[DFT (r2SCAN)] Al3Ge in Pm-3m, no. 221: unscreened intraband plasma energy = 12.52 eV, lowest bulk plasmon energy = 16.53 eV, −ε′/ε″ (633 nm) = 2.9, solar absorptance α_s (opaque) = 9 %, visible transmittance T_vis at a film thickness of 10 nm = 7 %, avg. Im ε_inter for λ from 800 to 2500 nm = 58
[DFT (r2SCAN)] Au4In3Sn in I4/mmm, no. 139: unscreened intraband plasma energy = 8.49 eV, lowest bulk plasmon energy = 9.76 eV, −ε′/ε″ (633 nm) = 1.4, solar absorptance α_s (opaque) = 15 %, visible transmittance T_vis at a film thickness of 10 nm = 17 %, hyperbolic spectral bandwidth Δ(ħω) = 0.00 eV
[r2SCAN+rVV10] BaMo6Te6 in P-6, no. 174: unscreened intraband plasma energy = 1.59 eV, smallest eigenvalue of the unscreened plasma frequency tensor = 0.28 eV, lowest bulk plasmon energy = 0.66 eV, width of the transparent region above the plasmon frequency = 0.54 eV, solar absorptance α_s (opaque) = 59 %, visible transmittance T_vis at a film thickness of 10 nm = 30 %
[DFT (r2SCAN)] MgPd5As2 in C2/m, no. 12: unscreened intraband plasma energy = 4.02 eV, smallest eigenvalue of the unscreened plasma frequency tensor = 3.70 eV, −ε′/ε″ (633 nm) = 0.23, solar absorptance α_s (opaque) = 40 %, visible transmittance T_vis at a film thickness of 10 nm = 29 %, hyperbolic spectral bandwidth Δ(ħω) = 0.00 eV
[DFT (r2SCAN)] Sr2Pd3Ga in P63/mmc: unscreened intraband plasma energy = 3.97 eV, smallest eigenvalue of the unscreened plasma frequency tensor = 3.39 eV, lowest bulk plasmon energy = 8.70 eV, −ε′/ε″ (633 nm) = 0.31, solar absorptance α_s (opaque) = 41 %, visible transmittance T_vis at a film thickness of 10 nm = 35 %
[DFT (r2SCAN)] CeNi4Al in Cmmm, no. 65: unscreened intraband plasma energy = 3.45 eV, smallest eigenvalue of the unscreened plasma frequency tensor = 3.01 eV, lowest bulk plasmon energy = 13.43 eV, −ε′/ε″ (633 nm) = 0.34, solar absorptance α_s (opaque) = 35 %, visible transmittance T_vis at a film thickness of 10 nm = 22 %
[DFT (r2SCAN)] Ag3Au4Ga in Immm, no. 71: unscreened intraband plasma energy = 7.41 eV, smallest eigenvalue of the unscreened plasma frequency tensor = 7.01 eV, −ε′/ε″ (633 nm) = 2.2, solar absorptance α_s (opaque) = 21 %, visible transmittance T_vis at a film thickness of 10 nm = 43 %, hyperbolic spectral bandwidth Δ(ħω) = 0.00 eV
[DFT (r2SCAN)] Sr2CaZn6 in P6/mmm, no. 191: unscreened intraband plasma energy = 5.81 eV, smallest eigenvalue of the unscreened plasma frequency tensor = 5.49 eV, lowest bulk plasmon energy = 10.63 eV, −ε′/ε″ (633 nm) = 2.1, solar absorptance α_s (opaque) = 25 %, visible transmittance T_vis at a film thickness of 10 nm = 51 %
[DFT (r2SCAN)] Pd2CuSi4 in R-3m, no. 166: unscreened intraband plasma energy = 6.36 eV, smallest eigenvalue of the unscreened plasma frequency tensor = 5.47 eV, lowest bulk plasmon energy = 18.48 eV, −ε′/ε″ (633 nm) = 0.19, solar absorptance α_s (opaque) = 35 %, visible transmittance T_vis at a film thickness of 10 nm = 27 %
[DFT (r2SCAN)] La2AuSn in Amm2, no. 38: unscreened intraband plasma energy = 2.44 eV, smallest eigenvalue of the unscreened plasma frequency tensor = 1.83 eV, lowest bulk plasmon energy = 12.09 eV, solar absorptance α_s (opaque) = 50 %, visible transmittance T_vis at a film thickness of 10 nm = 29 %, hyperbolic spectral bandwidth Δ(ħω) = 0.00 eV
[r2SCAN+rVV10] Ba6Se3SCl2 in C2/m: unscreened intraband plasma energy = 3.30 eV, lowest bulk plasmon energy = 1.63 eV, width of the transparent region above the plasmon frequency = 1.97 eV, solar absorptance α_s (opaque) = 61 %, visible transmittance T_vis at a film thickness of 10 nm = 97 %, hyperbolic spectral bandwidth Δ(ħω) = 0.00 eV
[DFT (r2SCAN)] La2PdAu3Zn4 in P-4m2, no. 115: unscreened intraband plasma energy = 4.29 eV, smallest eigenvalue of the unscreened plasma frequency tensor = 3.13 eV, lowest bulk plasmon energy = 11.11 eV, −ε′/ε″ (633 nm) = 0.70, solar absorptance α_s (opaque) = 31 %, visible transmittance T_vis at a film thickness of 10 nm = 33 %
[DFT (r2SCAN)] Mg4NiCu2 in R-3m, no. 166: unscreened intraband plasma energy = 5.69 eV, smallest eigenvalue of the unscreened plasma frequency tensor = 4.99 eV, lowest bulk plasmon energy = 11.99 eV, −ε′/ε″ (633 nm) = 0.71, solar absorptance α_s (opaque) = 29 %, visible transmittance T_vis at a film thickness of 10 nm = 25 %
[DFT (r2SCAN)] Pd8Sn2Bi in Immm: unscreened intraband plasma energy = 4.20 eV, smallest eigenvalue of the unscreened plasma frequency tensor = 3.65 eV, −ε′/ε″ (633 nm) = 0.43, solar absorptance α_s (opaque) = 36 %, visible transmittance T_vis at a film thickness of 10 nm = 27 %, hyperbolic spectral bandwidth Δ(ħω) = 0.00 eV
[DFT (r2SCAN)] Sc2Au2Al in P4/mbm, no. 127: unscreened intraband plasma energy = 4.20 eV, smallest eigenvalue of the unscreened plasma frequency tensor = 3.22 eV, lowest bulk plasmon energy = 12.64 eV, −ε′/ε″ (633 nm) = 0.21, solar absorptance α_s (opaque) = 38 %, visible transmittance T_vis at a film thickness of 10 nm = 27 %
[r2SCAN+rVV10] SbAs in R-3m, no. 166: unscreened intraband plasma energy = 2.12 eV, lowest bulk plasmon energy = 17.08 eV, solar absorptance α_s (opaque) = 39 %, visible transmittance T_vis at a film thickness of 10 nm = 13 %, hyperbolic spectral bandwidth Δ(ħω) = 0.00 eV, avg. Im ε_inter for λ from 800 to 2500 nm = 42
[DFT (r2SCAN)] Ta5V in Cmcm, no. 63: unscreened intraband plasma energy = 2.84 eV, smallest eigenvalue of the unscreened plasma frequency tensor = 2.07 eV, lowest bulk plasmon energy = 21.77 eV, solar absorptance α_s (opaque) = 39 %, visible transmittance T_vis at a film thickness of 10 nm = 12 %, hyperbolic spectral bandwidth Δ(ħω) = 0.00 eV
[DFT (r2SCAN)] Zr12TiZn3 in P4/mmm, no. 123: unscreened intraband plasma energy = 2.65 eV, smallest eigenvalue of the unscreened plasma frequency tensor = 2.47 eV, lowest bulk plasmon energy = 16.45 eV, −ε′/ε″ (633 nm) = 0.32, solar absorptance α_s (opaque) = 36 %, visible transmittance T_vis at a film thickness of 10 nm = 22 %
[DFT (r2SCAN)] Mg2Ni3Sb in R-3m: unscreened intraband plasma energy = 4.67 eV, smallest eigenvalue of the unscreened plasma frequency tensor = 3.36 eV, lowest bulk plasmon energy = 16.24 eV, −ε′/ε″ (633 nm) = 0.48, solar absorptance α_s (opaque) = 39 %, visible transmittance T_vis at a film thickness of 10 nm = 34 %
[DFT (r2SCAN)] Au6GaSi in P-1, no. 2: unscreened intraband plasma energy = 6.10 eV, smallest eigenvalue of the unscreened plasma frequency tensor = 5.77 eV, lowest bulk plasmon energy = 10.79 eV, −ε′/ε″ (633 nm) = 0.99, solar absorptance α_s (opaque) = 23 %, visible transmittance T_vis at a film thickness of 10 nm = 21 %
[DFT (r2SCAN)] HoOsB4 in Pbam, no. 55: unscreened intraband plasma energy = 3.00 eV, smallest eigenvalue of the unscreened plasma frequency tensor = 2.69 eV, lowest bulk plasmon energy = 21.79 eV, solar absorptance α_s (opaque) = 55 %, visible transmittance T_vis at a film thickness of 10 nm = 34 %, hyperbolic spectral bandwidth Δ(ħω) = 0.00 eV
[DFT (r2SCAN)] LaPd2Ge3 in I4/mmm, no. 139: unscreened intraband plasma energy = 4.28 eV, smallest eigenvalue of the unscreened plasma frequency tensor = 2.68 eV, lowest bulk plasmon energy = 13.93 eV, −ε′/ε″ (633 nm) = 0.16, solar absorptance α_s (opaque) = 41 %, visible transmittance T_vis at a film thickness of 10 nm = 31 %
[DFT (r2SCAN)] Mg4Al5 in P6_3/mmc, no. 194: unscreened intraband plasma energy = 5.54 eV, smallest eigenvalue of the unscreened plasma frequency tensor = 4.42 eV, lowest bulk plasmon energy = 13.08 eV, −ε′/ε″ (633 nm) = 0.97, solar absorptance α_s (opaque) = 22 %, visible transmittance T_vis at a film thickness of 10 nm = 14 %
[DFT (r2SCAN)] MgIr4Ga3 in P4/mmm, no. 123: unscreened intraband plasma energy = 5.60 eV, smallest eigenvalue of the unscreened plasma frequency tensor = 5.40 eV, lowest bulk plasmon energy = 19.96 eV, solar absorptance α_s (opaque) = 46 %, visible transmittance T_vis at a film thickness of 10 nm = 29 %, hyperbolic spectral bandwidth Δ(ħω) = 0.00 eV
[r2SCAN+rVV10] LaTh3Bi4 in Cmmm: unscreened intraband plasma energy = 3.98 eV, lowest bulk plasmon energy = 1.13 eV, width of the transparent region above the plasmon frequency = 0.00 eV, solar absorptance α_s (opaque) = 59 %, visible transmittance T_vis at a film thickness of 10 nm = 42 %, hyperbolic spectral bandwidth Δ(ħω) = 0.00 eV
[DFT (r2SCAN)] BaIn2GaSn in Imm2, no. 44: unscreened intraband plasma energy = 4.62 eV, smallest eigenvalue of the unscreened plasma frequency tensor = 1.92 eV, lowest bulk plasmon energy = 10.92 eV, solar absorptance α_s (opaque) = 38 %, visible transmittance T_vis at a film thickness of 10 nm = 17 %, hyperbolic spectral bandwidth Δ(ħω) = 0.53 eV
[DFT (r2SCAN)] Cu4ZnSn in F-43m, no. 216: unscreened intraband plasma energy = 5.83 eV, lowest bulk plasmon energy = 14.11 eV, −ε′/ε″ (633 nm) = 1.0, solar absorptance α_s (opaque) = 27 %, visible transmittance T_vis at a film thickness of 10 nm = 21 %, avg. Im ε_inter for λ from 800 to 2500 nm = 61
[DFT (r2SCAN)] Ca5Pd6Ge6 in Im-3m, no. 229: unscreened intraband plasma energy = 3.90 eV, lowest bulk plasmon energy = 13.98 eV, solar absorptance α_s (opaque) = 51 %, visible transmittance T_vis at a film thickness of 10 nm = 26 %, avg. Im ε_inter for λ from 800 to 2500 nm = 19
[DFT (r2SCAN)] WPdPt6 in P4/mmm, no. 123: unscreened intraband plasma energy = 4.48 eV, smallest eigenvalue of the unscreened plasma frequency tensor = 2.83 eV, −ε′/ε″ (633 nm) = 0.50, solar absorptance α_s (opaque) = 29 %, visible transmittance T_vis at a film thickness of 10 nm = 11 %, hyperbolic spectral bandwidth Δ(ħω) = 0.00 eV
[DFT (r2SCAN)] La2Cd3Sn3 in Pmmm: unscreened intraband plasma energy = 4.81 eV, smallest eigenvalue of the unscreened plasma frequency tensor = 4.71 eV, lowest bulk plasmon energy = 12.08 eV, −ε′/ε″ (633 nm) = 0.80, solar absorptance α_s (opaque) = 30 %, visible transmittance T_vis at a film thickness of 10 nm = 26 %
[DFT (r2SCAN)] V2MoCr in R-3m, no. 166: unscreened intraband plasma energy = 5.19 eV, smallest eigenvalue of the unscreened plasma frequency tensor = 4.81 eV, lowest bulk plasmon energy = 10.82 eV, solar absorptance α_s (opaque) = 36 %, visible transmittance T_vis at a film thickness of 10 nm = 13 %, hyperbolic spectral bandwidth Δ(ħω) = 0.00 eV
[DFT (r2SCAN)] Y2Rh3In in P-3m1: unscreened intraband plasma energy = 3.04 eV, lowest bulk plasmon energy = 12.18 eV, −ε′/ε″ (633 nm) = 0.31, solar absorptance α_s (opaque) = 42 %, visible transmittance T_vis at a film thickness of 10 nm = 37 %, hyperbolic spectral bandwidth Δ(ħω) = 0.00 eV